DFT-PBEsol run on GaAlP2 (P3m1), at 8 GPa finished: lowest zone-centre optic mode frequency (negative when imaginary) = 72.29 cm⁻¹, κl,avg (300 K) = 48.52 W m-1 K-1, κph(300 K) perpendicular to the c axis = 52.51 W m-1 K-1, c-axis κ_lat at 300 K = 40.53 W m-1 K-1, directionally averaged lattice thermal conductivity at 300 K without isotope scattering = 49.91 W m-1 K-1
PET-MAD-S 1.6 (machine-learned potential) run on trigonal TiSiC₂ (P3m1) finished: lowest zone-centre optic mode frequency (negative when imaginary) = 235.7 cm⁻¹
DFT-PBEsol run on Zr2SiN3 (P-3m1) finished: lowest zone-centre optic mode frequency (negative when imaginary) = 146.4 cm⁻¹
DFT (LDA) run on cubic ZrPtGe (F4̄3m) finished: lowest zone-centre optic mode frequency (negative when imaginary) = 181.1 cm⁻¹
DFT-PBEsol run on spinel CdAl2S4 (Fd-3m) finished: lowest zone-centre optic mode frequency (negative when imaginary) = 96.40 cm⁻¹, κl,avg (300 K) = 7.957 W m-1 K-1, directionally averaged lattice thermal conductivity at 300 K without isotope scattering = 8.049 W m-1 K-1
DFT-PBEsol run on 6H-carborundum (P6₃mc), -1.5% uniaxial strain along [0001] finished: lowest zone-centre optic mode frequency (negative when imaginary) = 140.1 cm⁻¹, κl,avg (300 K) = 384.6 W m-1 K-1, κph(300 K) perpendicular to the c axis = 433.8 W m-1 K-1, c-axis κ_lat at 300 K = 286.2 W m-1 K-1, directionally averaged lattice thermal conductivity at 300 K without isotope scattering = 435.4 W m-1 K-1; vs measured: unstrained SiC (6H, P63mc): thermal conductivity 4.9 W/(cm K) (300 K), thermal conductivity 4.9 W/(cm K) (in the basal plane, 298 K), thermal conductivity 273 W/(m K) (single crystal, along c, 300 K, semi-insulating)
DFT-PBEsol run on tetragonal NiRu (P4/mmm) finished: lowest zone-centre optic mode frequency (negative when imaginary) = 186.9 cm⁻¹, basal-plane resistivity due to electron-phonon scattering at 300 K = 10.11 uOhm cm, e-ph resistivity at 300 K (I ∥ c) = 11.55 uOhm cm, electron-phonon coupling strength λ = 0.504, electronic mean free path ℓ at 300 K = 4.542 nm
MACE-MPA-0 (machine-learned potential) run on Ru2GeSi (P4/mmm) finished: lowest zone-centre optic mode frequency (negative when imaginary) = 97.21 cm⁻¹
PET-OMAD-S (machine-learned potential) run on hexagonal lanthanum(III) oxide (P3̄m1), at 8 GPa (remark: doubtful: it relaxed to a cell whose proportions differ from the given one's by over 8%) finished: lowest zone-centre optic mode frequency (negative when imaginary) = 133.1 cm⁻¹
DFT (LDA) run on alpha-molybdenum diboride, at 5 GPa finished: lowest zone-centre optic mode frequency (negative when imaginary) = 307.1 cm⁻¹
PET-OMat-S (machine-learned potential) run on tetragonal Cd₂BeSeTe₂ (I4̄m2) finished: lowest zone-centre optic mode frequency (negative when imaginary) = 42.11 cm⁻¹, κl,avg (300 K) = 5.969 W m-1 K-1, κph(300 K) perpendicular to the c axis = 6.539 W m-1 K-1, directionally averaged lattice thermal conductivity at 300 K without isotope scattering = 6.124 W m-1 K-1
DFT-PBEsol run on HfWAlC (P-6m2) finished: lowest zone-centre optic mode frequency (negative when imaginary) = 57.58 cm⁻¹, basal-plane resistivity due to electron-phonon scattering at 300 K = 51.13 uOhm cm, e-ph resistivity at 300 K (I ∥ c) = 97.06 uOhm cm, electronic mean free path ℓ at 300 K = 2.563 nm
PET-OMat-S (machine-learned potential) run on tetragonal BGa₂AlN₄ (P4̄2m) finished: lowest zone-centre optic mode frequency (negative when imaginary) = 192.4 cm⁻¹, κl,avg (300 K) = 69.04 W m-1 K-1, κph(300 K) perpendicular to the c axis = 74.46 W m-1 K-1, c-axis κ_lat at 300 K = 58.21 W m-1 K-1, directionally averaged lattice thermal conductivity at 300 K without isotope scattering = 74.12 W m-1 K-1
DFT-PBEsol run on cubic CdZn (Fd3̄m) finished: lowest zone-centre optic mode frequency (negative when imaginary) = 77.82 cm⁻¹
MEAM (force field) run on rock-salt TiN (Fm-3m), -2.4% uniaxial strain along [110] finished: lowest zone-centre optic mode frequency (negative when imaginary) = 526.0 cm⁻¹
DFT-PBEsol run on monoclinic Sc₄AlGaN₆ (C2/m), +0.8% biaxial strain in the (001) plane finished: lowest zone-centre optic mode frequency (negative when imaginary) = 65.04 cm⁻¹, orientationally averaged electronic relative permittivity εr,∞ = 9.473, long-wavelength refractive index n∞ averaged over polarisation directions = 3.078
DFT-PBEsol run on cubic CaSnF₆ (Fm3̄m) finished: lowest zone-centre optic mode frequency (negative when imaginary) = -28.48 cm⁻¹
DFT-PBEsol run on cubic barium difluoride (Fm3̄m), -1.2% uniaxial strain along [001] finished: lowest zone-centre optic mode frequency (negative when imaginary) = 185.2 cm⁻¹, κl,avg (300 K) = 7.128 W m-1 K-1, κph(300 K) perpendicular to the c axis = 7.171 W m-1 K-1, c-axis κ_lat at 300 K = 7.041 W m-1 K-1, directionally averaged lattice thermal conductivity at 300 K without isotope scattering = 7.146 W m-1 K-1; vs measured: unstrained BaF2 (Fm-3m): thermal conductivity 11.72 W/(m K) (single crystal); unstrained BaF2 (cubic, Fm-3m): thermal conductivity 11.7 W/(m K) (286 K)
DFT-PBEsol run on trigonal Hf₂ZrCN₂ (P3m1) finished: lowest zone-centre optic mode frequency (negative when imaginary) = 103.8 cm⁻¹, basal-plane resistivity due to electron-phonon scattering at 300 K = 12.84 uOhm cm, e-ph resistivity at 300 K (I ∥ c) = 14.77 uOhm cm, electron-phonon coupling strength λ = 0.617, electronic mean free path ℓ at 300 K = 7.166 nm
DFT-PBEsol run on hcp zinc metal finished: lowest zone-centre optic mode frequency (negative when imaginary) = 73.04 cm⁻¹
DFT-PBEsol run on tetragonal Pb₂SnS₃ (I4/mmm) finished: lowest zone-centre optic mode frequency (negative when imaginary) = -45.45 cm⁻¹
DFT-PBE run on hexagonal close-packed rhenium, +2.4% biaxial strain in the (0001) plane finished: lowest zone-centre optic mode frequency (negative when imaginary) = 101.8 cm⁻¹
PET-OMat-S (machine-learned potential) run on wurtzite ZnS (P63mc) finished: lowest zone-centre optic mode frequency (negative when imaginary) = 75.73 cm⁻¹
PBE+D3(BJ) run on wurtzite indium(III) antimonide (P6₃mc), +1.5% shear strain between [0001] and [11-20] finished: lowest zone-centre optic mode frequency (negative when imaginary) = 20.98 cm⁻¹